Simulation summary

r2SCAN predicts that CaAu2Zn2In (space group P-3m1) (remark: metallic, and in good metals electrons carry most of the heat) has a bulk over shear modulus of 2.38, a longitudinal sound speed of 3.40 km/s, a transverse sound speed of 1.77 km/s, a mean sound speed of 1.98 km/s, a Debye temperature of 217 K and a minimum lattice thermal conductivity of 0.52 W/(m K).
r2SCAN gives Ba3DyRu2O9 (space group P63/mmc) a bulk over shear modulus of 2.35, a longitudinal sound speed of 5.45 km/s, a transverse sound speed of 2.84 km/s, a mean sound speed of 3.18 km/s, a Debye temperature of 387 K and a minimum lattice thermal conductivity of 1.0 W/(m K).
r2SCAN gives Zr2ON2 (space group P1, #1) a bulk over shear modulus of 2.14, a longitudinal sound speed of 7.75 km/s, a transverse sound speed of 4.16 km/s, a mean sound speed of 4.64 km/s, a Debye temperature of 587 K and a minimum lattice thermal conductivity of 1.6 W/(m K).
r2SCAN gives EuZn13 (space group Fm-3c, #226) (remark: metallic, and in good metals electrons carry most of the heat) a bulk over shear modulus of 1.52, a longitudinal sound speed of 4.65 km/s, a transverse sound speed of 2.75 km/s, a mean sound speed of 3.05 km/s, a Debye temperature of 363 K and a minimum lattice thermal conductivity of 0.90 W/(m K).